crystal, symmetry, functional, result
Sc3IrO6, R-3, MACE-MPA-0 (machine-learned potential), "cell volume (hexagonal axes, Z = 6) 714.0 Å³; volume per atom 11.90 Å³"
Sn4PbSi3, R3m, HSE06 hybrid DFT, "cell volume (hexagonal axes, Z = 3) 713.1 Å³"
PbGe3, P-6m2, PET-OMat-S (machine-learned potential), unit cell volume 228.0 Å³; number of atoms in the cell 8; volume per atom 28.50 Å³
4H-Ag, P63/mmc, PET-OMat-S (machine-learned potential), unit cell volume 71.33 Å³; number of atoms in the cell 4
Ta7VAu4, I4mm, PET-OMat-S (machine-learned potential), cell volume V (24 atoms) 422.0 Å³
fergusonite YNbO4, C2/c, r2SCAN meta-GGA, unit cell volume (Z = 4) 295.4 Å³
Sc7Si12, P6/m, DFT (PBEsol), unit-cell volume (Z = 1) 316.3 Å³
CuZnAl4, I41/amd, BEEF-vdW, cell volume (24 atoms) 410.7 Å³; volume per atom 17.11 Å³
Sc4ZrN5, I4/mmm, r2SCAN meta-GGA, cell volume V (20 atoms) 230.0 Å³
O3-NaRhO2, R-3m, SevenNet-0+D3(BJ) (machine-learned potential), unit-cell volume (hexagonal axes) 131.6 Å³; number of atoms in the cell 12
Ca2Co2Ge2N, C2/m, r2SCAN meta-GGA, unit cell volume (Z = 2) 228.6 Å³
HgZn3S4, Amm2, DFT (PBEsol), conventional cell volume (16 atoms) 330.2 Å³